First-principles data

Task: estimate the r²SCAN result for Cr4GaGeN2 (P-6m2).
Answer: EFG tensor eigenvalue Vzz for Ga -12.7 ×10²¹ V/m², gallium electric field gradient (EFG) asymmetry parameter 0.17, magnitude of e²qQ/h at the Ga site 52.4 MHz, position of the highest-frequency peak in the gallium NQR spectrum 26.3 MHz, EFG tensor eigenvalue Vzz for Ge -15.7 ×10²¹ V/m² and germanium electric field gradient (EFG) asymmetry parameter 0.23

Q: What does r2SCAN+rVV10 give for monoclinic KYGeS4 (P21, monoclinic)?
A: The EFG tensor eigenvalue Vzz for Ge is -2.88 ×10²¹ V/m², the germanium electric field gradient (EFG) asymmetry parameter is 0.77, the magnitude of e²qQ/h at the Ge site is 13.7 MHz and the position of the highest-frequency peak in the germanium NQR spectrum is 2.17 MHz.

Q: What does r2SCAN+U give for AuV2O6 (C2/c)?
A: The EFG tensor eigenvalue Vzz for V is -1.52 ×10²¹ V/m², the vanadium electric field gradient (EFG) asymmetry parameter is 0.99, the magnitude of e²qQ/h at the V site is 1.91 MHz and the position of the highest-frequency peak in the vanadium NQR spectrum is 0.365 MHz.

Q: What does r²SCAN give for SrNb2S4 (Pbcm)?
A: The EFG tensor eigenvalue Vzz for Sr is -8.00 ×10²¹ V/m², the strontium electric field gradient (EFG) asymmetry parameter is 0.45, the magnitude of e²qQ/h at the Sr site is 59.0 MHz and the position of the highest-frequency peak in the strontium NQR spectrum is 9.67 MHz.

Task: estimate the r²SCAN result for SrPd (Cmcm).
Answer: EFG tensor eigenvalue Vzz for Sr -2.24 ×10²¹ V/m², strontium electric field gradient (EFG) asymmetry parameter 0.26, magnitude of e²qQ/h at the Sr site 16.6 MHz and position of the highest-frequency peak in the strontium NQR spectrum 2.74 MHz

Task: estimate the r²SCAN result for orthorhombic Co2SbAs (Pmma, orthorhombic).
Answer: EFG tensor eigenvalue Vzz for Sb 12.3 ×10²¹ V/m², antimony electric field gradient (EFG) asymmetry parameter 0.13, magnitude of e²qQ/h at the Sb site 161 MHz, position of the highest-frequency peak in the antimony NQR spectrum 48.1 MHz, EFG tensor eigenvalue Vzz for As 5.73 ×10²¹ V/m² and arsenic electric field gradient (EFG) asymmetry parameter 0.02

Q: What does r2SCAN+U give for orthorhombic Li2FeGeO4 (Pmn21, orthorhombic)?
A: The EFG tensor eigenvalue Vzz for Li is 0.035 ×10²¹ V/m², the lithium electric field gradient (EFG) asymmetry parameter is 0.68, the magnitude of e²qQ/h at the Li site is 0.034 MHz, the position of the highest-frequency peak in the lithium NQR spectrum is 0.018 MHz, the EFG tensor eigenvalue Vzz for Fe is 13.8 ×10²¹ V/m² and the iron electric field gradient (EFG) asymmetry parameter is 0.91.

Task: estimate the r2SCAN+U result for Ca4MnO5 (I4/m).
Answer: EFG tensor eigenvalue Vzz for Ca 1.05 ×10²¹ V/m², calcium electric field gradient (EFG) asymmetry parameter 0.80, magnitude of e²qQ/h at the Ca site 1.03 MHz, position of the highest-frequency peak in the calcium NQR spectrum 0.206 MHz, EFG tensor eigenvalue Vzz for Mn 2.26 ×10²¹ V/m² and manganese electric field gradient (EFG) asymmetry parameter 0.00

Task: estimate the r²SCAN result for tetragonal VAlAsO (P4/nmm, tetragonal).
Answer: EFG tensor eigenvalue Vzz for V 1.47 ×10²¹ V/m², vanadium electric field gradient (EFG) asymmetry parameter 0.00, magnitude of e²qQ/h at the V site 1.85 MHz, position of the highest-frequency peak in the vanadium NQR spectrum 0.396 MHz, EFG tensor eigenvalue Vzz for Al 2.91 ×10²¹ V/m² and aluminum electric field gradient (EFG) asymmetry parameter 0.00

Q: What does r²SCAN give for hexagonal Sr3PdGa3Ge2 (P-62m, hexagonal)?
A: The EFG tensor eigenvalue Vzz for Ge is -19.8 ×10²¹ V/m², the germanium electric field gradient (EFG) asymmetry parameter is 0.00, the magnitude of e²qQ/h at the Ge site is 94.0 MHz and the position of the highest-frequency peak in the germanium NQR spectrum is 15.7 MHz.

Task: estimate the r²SCAN result for Hf3TiN2 (Amm2).
Answer: EFG tensor eigenvalue Vzz for Ti 4.73 ×10²¹ V/m², titanium electric field gradient (EFG) asymmetry parameter 0.69, magnitude of e²qQ/h at the Ti site 28.3 MHz and position of the highest-frequency peak in the titanium NQR spectrum 5.76 MHz

Task: estimate the r²SCAN result for orthorhombic Sc2Pd5Al (Pbam, orthorhombic).
Answer: EFG tensor eigenvalue Vzz for Sc -0.45 ×10²¹ V/m², scandium electric field gradient (EFG) asymmetry parameter 0.33, magnitude of e²qQ/h at the Sc site 2.41 MHz, position of the highest-frequency peak in the scandium NQR spectrum 0.511 MHz, EFG tensor eigenvalue Vzz for Al -1.52 ×10²¹ V/m² and aluminum electric field gradient (EFG) asymmetry parameter 0.74

Task: estimate the r2SCAN+rVV10 result for monoclinic PbGe3Se4 (Pm, monoclinic).
Answer: EFG tensor eigenvalue Vzz for Pb -12.8 ×10²¹ V/m² and lead electric field gradient (EFG) asymmetry parameter 0.29

Task: estimate the r²SCAN result for monoclinic Ta2Pd5Pt5 (C2/m, monoclinic).
Answer: EFG tensor eigenvalue Vzz for Ta 6.67 ×10²¹ V/m², magnitude of e²qQ/h at the Ta site 511 MHz and position of the highest-frequency peak in the tantalum NQR spectrum 109 MHz

Task: estimate the r²SCAN result for orthorhombic Sr3AuZn (Pmmn, orthorhombic).
Answer: EFG tensor eigenvalue Vzz for Zn 2.84 ×10²¹ V/m², zinc electric field gradient (EFG) asymmetry parameter 0.59, magnitude of e²qQ/h at the Zn site 8.39 MHz and position of the highest-frequency peak in the zinc NQR spectrum 2.37 MHz

Q: What does r2SCAN+U give for Sr4MnTiO8 (Cmmm)?
A: The EFG tensor eigenvalue Vzz for Mn is -1.16 ×10²¹ V/m², the manganese electric field gradient (EFG) asymmetry parameter is 0.04, the magnitude of e²qQ/h at the Mn site is 9.24 MHz, the position of the highest-frequency peak in the manganese NQR spectrum is 2.77 MHz, the EFG tensor eigenvalue Vzz for Ti is -2.16 ×10²¹ V/m² and the titanium electric field gradient (EFG) asymmetry parameter is 0.02.

Task: estimate the r2SCAN+rVV10 result for orthorhombic Cs3Cd2Cl4F3 (Imm2, orthorhombic).
Answer: EFG tensor eigenvalue Vzz for Cd 3.85 ×10²¹ V/m² and cadmium electric field gradient (EFG) asymmetry parameter 0.61

Task: estimate the r²SCAN result for tetragonal Rb3Mg2H7 (I4/mmm, tetragonal).
Answer: EFG tensor eigenvalue Vzz for Mg -0.63 ×10²¹ V/m², magnesium electric field gradient (EFG) asymmetry parameter 0.00, magnitude of e²qQ/h at the Mg site 3.05 MHz and position of the highest-frequency peak in the magnesium NQR spectrum 0.914 MHz

Task: estimate the r²SCAN result for monoclinic RbPaTiO5 (C2/c, monoclinic).
Answer: EFG tensor eigenvalue Vzz for Rb 6.21 ×10²¹ V/m², rubidium electric field gradient (EFG) asymmetry parameter 0.69, magnitude of e²qQ/h at the Rb site 20.0 MHz, position of the highest-frequency peak in the rubidium NQR spectrum 10.8 MHz, EFG tensor eigenvalue Vzz for Pa 34.6 ×10²¹ V/m² and protactinium electric field gradient (EFG) asymmetry parameter 0.31

Q: What does r2SCAN+rVV10 give for K2CaMgAs2 (P-4m2)?
A: The EFG tensor eigenvalue Vzz for As is -11.8 ×10²¹ V/m², the arsenic electric field gradient (EFG) asymmetry parameter is 0.65, the magnitude of e²qQ/h at the As site is 88.8 MHz and the position of the highest-frequency peak in the arsenic NQR spectrum is 47.5 MHz.

Q: What does r²SCAN give for monoclinic Ba4Ga2Al3 (C2/m, monoclinic)?
A: The EFG tensor eigenvalue Vzz for Ga is 5.22 ×10²¹ V/m², the gallium electric field gradient (EFG) asymmetry parameter is 0.19, the magnitude of e²qQ/h at the Ga site is 21.6 MHz and the position of the highest-frequency peak in the gallium NQR spectrum is 10.9 MHz.

Task: estimate the r²SCAN result for tetragonal AgSb2As (P4mm, tetragonal).
Answer: EFG tensor eigenvalue Vzz for Ag -0.19 ×10²¹ V/m², silver electric field gradient (EFG) asymmetry parameter 0.00, EFG tensor eigenvalue Vzz for As -0.94 ×10²¹ V/m², arsenic electric field gradient (EFG) asymmetry parameter 0.00, magnitude of e²qQ/h at the As site 7.05 MHz and position of the highest-frequency peak in the arsenic NQR spectrum 3.52 MHz

Q: What does r²SCAN give for orthorhombic Pd3BiSe (Imma, orthorhombic)?
A: The EFG tensor eigenvalue Vzz for Bi is -47.6 ×10²¹ V/m², the bismuth electric field gradient (EFG) asymmetry parameter is 0.63, the magnitude of e²qQ/h at the Bi site is 486 MHz, the position of the highest-frequency peak in the bismuth NQR spectrum is 78.3 MHz, the EFG tensor eigenvalue Vzz for Se is 8.07 ×10²¹ V/m² and the selenium electric field gradient (EFG) asymmetry parameter is 0.60.

Task: estimate the r2SCAN+rVV10 result for orthorhombic Ba2BiAs (Cmcm, orthorhombic).
Answer: EFG tensor eigenvalue Vzz for Ba 6.62 ×10²¹ V/m², barium electric field gradient (EFG) asymmetry parameter 0.04, magnitude of e²qQ/h at the Ba site 37.8 MHz, position of the highest-frequency peak in the barium NQR spectrum 18.9 MHz, EFG tensor eigenvalue Vzz for Bi 118 ×10²¹ V/m² and bismuth electric field gradient (EFG) asymmetry parameter 0.13

Q: What does r²SCAN give for orthorhombic Ag5BS4 (Pmmn, orthorhombic)?
A: The EFG tensor eigenvalue Vzz for B is -0.17 ×10²¹ V/m², the boron electric field gradient (EFG) asymmetry parameter is 0.23, the magnitude of e²qQ/h at the B site is 0.165 MHz and the position of the highest-frequency peak in the boron NQR spectrum is 0.083 MHz.

Q: What does r2SCAN+rVV10 give for Au2InBi2 (P63/mmc)?
A: The EFG tensor eigenvalue Vzz for In is 4.84 ×10²¹ V/m², the indium electric field gradient (EFG) asymmetry parameter is 0.00, the magnitude of e²qQ/h at the In site is 90.4 MHz, the position of the highest-frequency peak in the indium NQR spectrum is 15.1 MHz, the EFG tensor eigenvalue Vzz for Bi is 10.7 ×10²¹ V/m² and the bismuth electric field gradient (EFG) asymmetry parameter is 0.00.

Task: estimate the r2SCAN+rVV10 result for monoclinic Ag2AuAsTe4 (P2/m, monoclinic).
Answer: EFG tensor eigenvalue Vzz for As 1.10 ×10²¹ V/m², arsenic electric field gradient (EFG) asymmetry parameter 0.29, magnitude of e²qQ/h at the As site 8.24 MHz and position of the highest-frequency peak in the arsenic NQR spectrum 4.17 MHz

Q: What does r2SCAN+U give for monoclinic PbNi2F9 (C2, monoclinic)?
A: The EFG tensor eigenvalue Vzz for Pb is -15.7 ×10²¹ V/m² and the lead electric field gradient (EFG) asymmetry parameter is 0.46.

Task: estimate the r2SCAN+rVV10 result for tetragonal Ba8As5Te (I-4, tetragonal).
Answer: EFG tensor eigenvalue Vzz for Te 4.25 ×10²¹ V/m² and tellurium electric field gradient (EFG) asymmetry parameter 0.00

Q: What does r²SCAN give for Ba2PtAg3Sn4 (P-4m2)?
A: The EFG tensor eigenvalue Vzz for Ba is -0.98 ×10²¹ V/m², the magnitude of e²qQ/h at the Ba site is 5.58 MHz and the position of the highest-frequency peak in the barium NQR spectrum is 2.79 MHz.

Task: estimate the r²SCAN result for monoclinic KTeO2Br (P21/m, monoclinic).
Answer: EFG tensor eigenvalue Vzz for K -0.56 ×10²¹ V/m², potassium electric field gradient (EFG) asymmetry parameter 0.56, magnitude of e²qQ/h at the K site 0.811 MHz, position of the highest-frequency peak in the potassium NQR spectrum 0.426 MHz, EFG tensor eigenvalue Vzz for Te -62.6 ×10²¹ V/m² and tellurium electric field gradient (EFG) asymmetry parameter 0.38

Task: estimate the r²SCAN result for UCoSn (P-62m).
Answer: EFG tensor eigenvalue Vzz for Sn 7.10 ×10²¹ V/m² and tin electric field gradient (EFG) asymmetry parameter 0.95